crystal	symmetry	theory	remark	result	expt.
InS	P6_3/mmc	r2SCAN	-	density 4.43 g cm⁻³; energy relative to competing phases -41 meV/atom; E_coh per atom 3.38 eV/atom	InS (orthorhombic, Pnnm): density 5.2 g/cm³ (298 K)
Cs2HgTeBr6	Fm-3m	r2SCAN+rVV10	-	L* (CIELAB colour) 63; a* coordinate in CIELAB color space 39; CIELAB b* 18; CIELAB chroma C* 43	-
AgGeSiP3	Cm	r2SCAN + SOC	The undoped crystal's own electrons and holes change the coefficient by 10 μV/K or more up to 10²⁰ per cm³ at 300 K, up to 10²⁰ at 600 K and up to 10²⁰ at 900 K, and the second set's often at heavier doping and lower temperature too. Those values, of which some even have their sign reversed, hang on the overlap, and on giving electrons and holes the same relaxation time. r2SCAN can close a real gap. HSE06 gives these bands a gap of 0.31 eV	Seebeck coeff. (intrinsic, 3rd most conductive direction, 300 K) 17 μV/K; Seebeck coeff. (intrinsic, 3rd most conductive direction, 600 K) 32 μV/K; Seebeck coeff. (intrinsic, 3rd most conductive direction, 900 K) -19 μV/K	-
Fm-3m NbN(100) on Pm-3m VRh3(110)	-	r2SCAN+rVV10	-	work of separation per unit area 3.12 J m⁻²; shortest interfacial contact distance 2.17 Å; CPD -1.34 eV	-
Fe4CoRh3	P4/mmm	r2SCAN + SOC	-	spin-only saturation magnetization μ₀M_s 2.03 T	-
zinc blende GaP	-	r2SCAN	-	specific heat c at T = 300 K 0.433 J/g·K	-
Pd2Pt3Al3	Immm	r2SCAN	-	L* (CIELAB colour) 81; a* coordinate in CIELAB color space 1; CIELAB b* 8; CIELAB chroma C* 8	-
RuNi2Al3	P-3m1	LDA	-	E_form -0.7 eV/atom	-